Computed values

r2SCAN+rVV10 gives In2O3-SnO2-ZnO-Ga2O3 glass (31.9 mol% In2O3, 27.8 mol% ZnO and 6.9 mol% Ga2O3, balance SnO2) (remark: a learned potential made the glass) a dielectric constant (electronic part) of 4.31 and an εs of 13.8.

r2SCAN+rVV10 gives Se50Si39Te11 glass (remark: a learned potential made the glass) a dielectric constant (electronic part) of 5.66 and an εs of 7.28.

r2SCAN+rVV10 predicts that Ge32S19Se28Te21 glass (remark: a learned potential made the glass) has a dielectric constant (electronic part) of 7.60 and an εs of 11.5.

r2SCAN+rVV10 predicts that Sn0.46Ga0.34In0.2O1.73 glass (remark: a learned potential made the glass) has a dielectric constant (electronic part) of 4.18 and an εs of 15.2.

r2SCAN+rVV10 predicts that SiO2-Ta2O5-ZrO2 glass (28.6 mol% ZrO2 and 19 mol% Ta2O5, balance SiO2) (remark: a learned potential made the glass) has a dielectric constant (electronic part) of 3.28 and an εs of 10.1.

r2SCAN+rVV10 gives Zn0.8Sn0.2O1.2 glass (remark: a learned potential made the glass) a dielectric constant (electronic part) of 4.31 and an εs of 14.0.

r2SCAN+rVV10 gives Hf0.64Al0.36OxNy glass (N/(N+O) = 0.21) (remark: a learned potential made the glass) a dielectric constant (electronic part) of 4.47 and an εs of 18.5.

r2SCAN+rVV10 predicts that Si0.55B0.23Al0.22OxNy glass (N/(N+O) = 0.5) (remark: a learned potential made the glass) has a dielectric constant (electronic part) of 3.18 and an εs of 6.64.

r2SCAN+rVV10 gives Zr0.92Hf0.08O2 glass (remark: a learned potential made the glass) a dielectric constant (electronic part) of 4.71 and an εs of 24.4.

r2SCAN+rVV10 predicts that SiO2-MgO-Al2O3 glass (36 mol% MgO and 16.3 mol% Al2O3, balance SiO2) (remark: a learned potential made the glass) has a dielectric constant (electronic part) of 2.52 and an εs of 6.66.

r2SCAN+rVV10 predicts that Si0.62B0.38OxNy glass (N/(N+O) = 0.3) (remark: a learned potential made the glass; the cells have voids) has a dielectric constant (electronic part) of 2.59 and an εs of 4.72.

r2SCAN+rVV10 gives amorphous As49Te51 (remark: a learned potential made the glass) a dielectric constant (electronic part) of 18.9 and an εs of 32.7.

r2SCAN+rVV10 gives Hf0.72Si0.28OxNy glass (N/(N+O) = 0.5) (remark: a learned potential made the glass) a dielectric constant (electronic part) of 5.14 and an εs of 19.7.

r2SCAN+rVV10 predicts that As46Te54 glass (remark: a learned potential made the glass) has a dielectric constant (electronic part) of 15.8 and an εs of 26.5.

r2SCAN+rVV10 predicts that Ta2O5-Nb2O5-La2O3 glass (35 mol% Nb2O5 and 15 mol% La2O3, balance Ta2O5) (remark: a learned potential made the glass) has a dielectric constant (electronic part) of 4.36 and an εs of 21.2.

r2SCAN+rVV10 predicts that SiO2-La2O3-CaO glass (17.6 mol% La2O3 and 14.1 mol% CaO, balance SiO2) (remark: a learned potential made the glass) has a dielectric constant (electronic part) of 2.98 and an εs of 10.9.

r2SCAN+rVV10 gives amorphous Si88P12 oxide (remark: a learned potential made the glass) a dielectric constant (electronic part) of 2.20 and an εs of 4.01.

r2SCAN+rVV10 predicts that Si0.62Al0.38OxNy glass (N/(N+O) = 0.15) (remark: a learned potential made the glass; the cells have voids) has a dielectric constant (electronic part) of 2.68 and an εs of 6.17.

r2SCAN+rVV10 predicts that Si0.95Al0.05OxNy glass (N/(N+O) = 0.33) (remark: a learned potential made the glass) has a dielectric constant (electronic part) of 2.79 and an εs of 5.64.

r2SCAN+rVV10 predicts that Ta2O5-TiO2 glass (39.9 mol% Ta2O5, balance TiO2) (remark: a learned potential made the glass) has a dielectric constant (electronic part) of 4.77 and an εs of 24.8.

r2SCAN+rVV10 gives Al0.62Si0.38OxNy glass (N/(N+O) = 0.5) (remark: a learned potential made the glass) a dielectric constant (electronic part) of 3.46 and an εs of 9.17.

r2SCAN+rVV10 gives Sn0.62In0.26Zn0.12O1.75 glass (remark: a learned potential made the glass) a dielectric constant (electronic part) of 4.32 and an εs of 14.4.

r2SCAN+rVV10 gives Al2O3-HfO2-ZrO2-SiO2 glass (23.4 mol% HfO2, 23.4 mol% ZrO2 and 7.3 mol% SiO2, balance Al2O3) (remark: a learned potential made the glass) a dielectric constant (electronic part) of 3.38 and an εs of 12.6.

r2SCAN+rVV10 gives Hf0.89Zr0.11O2 glass (remark: a learned potential made the glass) a dielectric constant (electronic part) of 4.45 and an εs of 20.4.